PdPt2Se6 (space group P-31m, trigonal) (P-31m ordered phase, 33% dissimilar pairs) was studied in OFR2 (remark: doubtful: it includes the strain energy of another functional's geometry), where its energy difference ΔE with respect to the P-31m arrangement having 67% dissimilar-atom pairs equals 3.164 meV/atom.